Simulation summary

According to r2SCAN+rVV10, orthorhombic Cs2TlI3 (space group Immm, No. 71) has a centre of gravity of the occupied I 5p states with respect to the top of the valence band of -0.86 eV. According to r2SCAN+rVV10, monoclinic KAgYBr6 (space group C2, No. 5) has a centre of gravity of the occupied Br 4p states with respect to the top of the valence band of -1.69 eV.